According to DFT (LDA), Mg₅STe₄ in #82 has a cell volume of 612.0 Å³ and a number of formula units Z of 2.